formula & space group & functional & remark & result \\
\hline
YNiAs & P6_3/mmc, #194 & PBE & - & volume of the unit cell (6 atoms) 110.3 Å³ \\
Li2CrOF4 & Cmcm, #63 & PBE+U & - & unit cell volume 381.1 Å³; number of formula units Z 4 \\
Al2Co2Ni2CuAg & Cmmm, #65 & HSE06 & doubtful & volume of the unit cell 204.8 Å³; number of atoms in the cell 16 \\
Na2BaCu3P3 & P-6m2, #187 & r²SCAN+rVV10 & - & unit cell volume 176.6 Å³; number of formula units Z 1 \\
YFeRuP2 & I-4m2, #119 & r2SCAN & - & unit-cell volume 147.0 Å³; number of formula units Z 2 \\
LaSb2O4Cl & P4/mmm, #123 & HSE06 & - & volume of the conventional unit cell (Z = 1) 132.5 Å³ \\
ZnGa14Al & P4/mmm, #123 & r2SCAN & - & unit cell volume (16 atoms) 278.9 Å³ \\
Sn3Si5 & P-43m, #215 & PET-OMat-S (machine-learned potential) & - & volume of the unit cell 206.4 Å³; number of formula units Z 1 \\
AgSbO2 & P2_1/m, #11 & SevenNet-l3i5 (machine-learned potential) & - & unit cell volume (Z = 2) 148.7 Å³ \\
Bi2S3 & R-3m, #166 & PBE+D3(BJ) & - & cell volume V (hexagonal axes, 15 atoms) 381.9 Å³ \\
Ag2HgSiSe3S & Pmn21 & r²SCAN+rVV10 & - & conventional cell volume (16 atoms) 392.2 Å³ \\
Li2Ca3Hf8N12 & R-3m & r²SCAN+rVV10 & - & unit cell volume (hexagonal axes, Z = 3) 883.5 Å³ \\
Rb2P2MnS6 & P21/c & r2SCAN & - & volume of the conventional unit cell 578.8 Å³; number of atoms in the cell 22 \\
Zn5S4Se & R3m, #160 & PBE & - & volume of the unit cell (hexagonal axes) 625.4 Å³; number of formula units Z 3 \\
Sc2Ge2O7 & P2_1/c, #14 & r2SCAN & - & unit cell volume (Z = 4) 546.5 Å³ \\
SrIrZn & Imma, #74 & PET-OMat-S (machine-learned potential) & - & volume of the unit cell 240.6 Å³; number of formula units Z 4 \\
Ba3Pd4Bi4 & Pmmm, #47 & r²SCAN+rVV10 & - & unit cell volume 317.5 Å³; number of formula units Z 1 \\
Ba2Cd3Zn & P2_1/m, #11 & r2SCAN & - & cell volume 363.7 Å³; number of formula units Z 2; volume per atom 30.31 Å³ \\
LiRuO3 & R-3c, #167 & MACE-MPA-0 (machine-learned potential) & - & unit cell volume (hexagonal axes, Z = 6) 301.5 Å³ \\
CdIn2GeAs4 & I-42m & HSEsol & - & cell volume V (16 atoms) 417.1 Å³ \\
Mn2BrCl5 & Amm2, #38 & r²SCAN+U+rVV10 & - & unit cell volume 387.4 Å³; number of formula units Z 2; volume per atom 24.21 Å³ \\
ZnWO4 & P2/c & r2SCAN & - & volume of the unit cell (Z = 2) 131.5 Å³ \\
FeGa4 & Im-3m, #229 & r2SCAN & - & conventional cell volume (10 atoms) 170.3 Å³ \\
Eu2Zn3Si & Pmc2_1, #26 & PBE+U & - & unit cell volume 268.2 Å³; number of atoms in the cell 12 \\
In4Se3 & Pnnm & r²SCAN+D3 & - & unit cell volume (Z = 4) 777.6 Å³ \\
rock-salt NaI & - & r²SCAN+rVV10, at 300 K with vibrations & - & cell volume V (8 atoms) 271.2 Å³ \\
Ca2CoRh2 & Immm, #71 & r2SCAN & - & volume of the conventional unit cell (10 atoms) 197.3 Å³ \\
GeSiO4 & P21212 & rigid-ion Morse (force field) & - & unit-cell volume 106.3 Å³; number of atoms in the cell 12 \\
SrH2F4 & Fddd & PET-MAD-S 1.6 (machine-learned potential) & - & conventional cell volume 692.0 Å³; number of formula units Z 8 \\
Sb(N3)3 & R-3, #148 & r²SCAN+rVV10 & - & volume of the unit cell (hexagonal axes, Z = 6) 840.0 Å³; volume per atom 14.00 Å³ \\
Pt3Au & Pm-3m, #221 & PET-OMAD-S (machine-learned potential) & - & volume of the conventional unit cell (4 atoms) 61.85 Å³ \\
Sr4CaHg & P4/mmm, #123 & rev-vdW-DF2 & - & unit cell volume (6 atoms) 258.5 Å³ \\